Computed values

When Sc₄Ir₂Pt (R3̄m) is calculated with r2SCAN, the interband ε2 (0.5 eV) is 17, the interband ε2 (0.75 eV) is 17, the interband ε2 (1 eV) is 23, the interband ε2 (1.25 eV) is 24, the interband ε2 (1.5 eV) is 25 and the interband ε2 (2 eV) is 27.

We ran r2SCAN on Y₈SiSe₃S₃ (R3̄m) and found that its interband ε2 (3 eV) is 4.8 and its interband ε2 (5 eV) is 6.3.